Simulation summary

- Rb3Mo2Br9 (P63/mmc): r2SCAN+rVV10 density 4.47 g/cm³, energy above competing phases -38 meV/atom, cohesive energy 3.34 eV/atom
- rhombohedral Si7P3H13 (R3m): DFT (r2SCAN) density 1.23 g/cm³, energy above competing phases 24 meV/atom, cohesive energy 3.21 eV/atom
- tetragonal NdLi7C2 (P4/mmm): r2SCAN+rVV10 density 1.76 g/cm³, energy above competing phases 70 meV/atom, states at Fermi level 0.38 per eV per atom
- orthorhombic potassium metatitanate (Cmc2_1): r2SCAN+rVV10 density 2.57 g/cm³, energy above competing phases 51 meV/atom, cohesive energy 5.20 eV/atom [lab value: K2TiO3 (orthorhombic, Cmcm): density 3.1 g/cm³ (298 K)]
- orthorhombic CuKS2 (Cmcm): DFT (r2SCAN) density 2.37 g/cm³, energy above competing phases 64 meV/atom, cohesive energy 3.34 eV/atom
- hexagonal Al3PdIr2Hf3 (P-62m): DFT-PBE density 11.85 g/cm³, energy above competing phases -64 meV/atom, cohesive energy 6.20 eV/atom, states at Fermi level 0.33 per eV per atom
- hexagonal GaNb2TiC2 (P6_3/mmc): DFT (r2SCAN) density 6.98 g/cm³, energy above competing phases -28 meV/atom, cohesive energy 6.69 eV/atom, states at Fermi level 0.30 per eV per atom
- tetragonal Al2YLa2 (P4/mbm): DFT (r2SCAN) density 4.59 g/cm³, energy above competing phases 61 meV/atom, cohesive energy 4.16 eV/atom, states at Fermi level 1.05 per eV per atom